Mo<sub>2</sub>Cr<sub>4</sub>Zn<sub>3</sub>C<sub>3</sub> (space group C2/c) was studied in DFT (r2SCAN), where its 2p-projected electron count per C site in the occupied bands equals 3.2 and its E<sub>F</sub>-referenced center of mass of the occupied C 2p partial DOS equals -5.19 eV.

Within r2SCAN+rVV10, In<sub>8</sub>BiAs<sub>7</sub> (space group F-43m) is found to have a shear modulus of 26 GPa and an elastic modulus (E) of 68 GPa.

Within DFT (r2SCAN), ordered W<sub>0.5</sub>Mo<sub>0.5</sub>O<sub>2</sub> (space group P-1) is found to have a density ρ of 8.59 g/cm³, an energy relative to the most stable decomposition products of -13 meV atom⁻¹, a cohesive energy (E<sub>coh</sub>) of 6.28 eV atom⁻¹ and a DOS at the Fermi level of 0.18 per eV per atom.

La<sub>2</sub>ScHfP<sub>4</sub> (space group P2/m) was studied in DFT (r2SCAN), where its spectral extent of optical hyperbolicity equals 0.00 eV and its interband ε<sub>2</sub> averaged over 800–2500 nm equals 2.7.

Within DFT (r2SCAN), AgGa5Se4S4 (space group P-42m) is found to have a formation energy of -0.70 eV atom⁻¹.

Within PET-OMAD-S (machine-learned potential), Ga<sub>2</sub>BiSb (space group P-4m2) (1/1 SL) is found to have a V/N of 30.0 Å³/atom.

Within DFT (r2SCAN), Fr<sub>2</sub>CuF<sub>8</sub> (space group I4/mmm) is found to have an energy above the ground-state hull of 0.0 meV atom⁻¹, a density ρ of 5.50 g/cm³ and an E<sub>form</sub> (SOC) of -1.805 eV atom⁻¹.

NaLiRaSnSe<sub>4</sub> (space group I-4) ((001) biaxial strain, ε = -2.4%) was studied in hybrid DFT (HSE06), where its out-of-plane strain ε<sub>⊥</sub> for the (001) orientation equals 2.920 %.

Within r2SCAN+rVV10, monoclinic Cl<sub>6</sub>Hg<sub>3</sub>Te<sub>2</sub>U (space group P2<sub>1</sub>/c, No. 14) is found to have a 5d-projected electron count per Hg site in the occupied bands of 9.9, a DOS-weighted average of E − E<sub>VBM</sub> over occupied Hg 5d states of -6.88 eV, a 6d-projected electron count per U site in the occupied bands of 2.1, a 5f-projected electron count per U site in the occupied bands of 2.8, a DOS-weighted average of E − E<sub>VBM</sub> over occupied U 5f states of -0.88 eV and a 5s-projected electron count per Te site in the occupied bands of 1.9.

Within DFT (r2SCAN), La2RhPt7P (space group Amm2) is found to have a nearest-neighbour Rh–P distance of 2.18 Å, a nearest-neighbour Pt–P distance of 2.27 Å, a nearest-neighbour Pt–Pt distance of 2.67 Å and a nearest-neighbour La–Pt distance of 3.03 Å.

K<sub>6</sub>Na<sub>14</sub>ZnTl<sub>18</sub> (space group Pm-3) was studied in DFT (r2SCAN), where its elastic constant C<sub>11</sub> equals 37.2 GPa, its elastic constant C<sub>12</sub> equals 10.1 GPa and its elastic constant C<sub>44</sub> equals 14.8 GPa.

Within DFT (r2SCAN), Na<sub>2</sub>ErWO<sub>4</sub>(PO<sub>4</sub>) (space group Ibca) (remark: 4f levels left out) is found to have an energy above the ground-state hull of 23 meV atom⁻¹, a density ρ of 5.02 g/cm³ and an E<sub>form</sub> (SOC) of -2.767 eV atom⁻¹.